Computed values

When Pb2In2As (P-4m2) is calculated with r2SCAN+rVV10, the unit cell volume (5 atoms) is 158.4 Å³.